Ca2 Co1 Ni3 in C2/m, #12 by hybrid DFT (HSE06) (remark: doubtful: the cell isn't fully relaxed) → cell volume (12 atoms) 206.3 Å³, volume per atom 17.20 Å³
Si4 Ti3 W1 in Pmmm, #47 by DFT-PBE → cell volume (8 atoms) 117.9 Å³
Cd1 O4 Sn3 in Amm2, #38 by PBE+D3(BJ) → cell volume 275.2 Å³, number of atoms in the cell 16, volume per atom 17.20 Å³
Mg1 S6 Sc2 Ta1 in C2/m, #12 by r²SCAN+rVV10 → cell volume 1211 Å³, number of formula units Z 6, volume per atom 20.19 Å³
Ca2Zn4AlSi3 in P-4m2 by DFT (r2SCAN) → cell volume 179.8 Å³, number of formula units Z 1
Co2Ni2Cu in Immm by EAM (force field) → cell volume (Z = 2) 111.8 Å³, volume per atom 11.18 Å³
Ag1 Cd2 Ga1 Te4 in Pmn2<sub>1</sub>, #31 by r²SCAN+D4 → cell volume (16 atoms) 520.3 Å³, volume per atom 32.52 Å³
YAgGa2Al in F222 by HSE12 → cell volume (Z = 4) 381.7 Å³, volume per atom 19.09 Å³
C7 S8 V4 in P-3, #147 by DFT (r2SCAN) → cell volume (Z = 2) 589.8 Å³
In2SeS in Pmn21 by DFT-PBE → cell volume (8 atoms) 221.1 Å³
Ca1 Hf2 N3 in Immm, #71 by DFT (r2SCAN) → cell volume 168.5 Å³, number of atoms in the cell 12
Nb2Os3Sn2 in R3m by DFT (r2SCAN) → cell volume (hexagonal axes, 21 atoms) 374.8 Å³
InAlPSb in Pmm2 by PET-OMAD-S (machine-learned potential) → cell volume (8 atoms) 214.3 Å³
Ba4La2Cu5TaO14 in P4/mbm by DFT-PBEsol → cell volume 730.6 Å³, number of formula units Z 2
InAl4PN6 in P3m1 by DFT (LDA) → cell volume 133.6 Å³, number of formula units Z 1
HgTeSeS in C2/m by HSE06+D3 → cell volume 426.6 Å³, number of atoms in the cell 16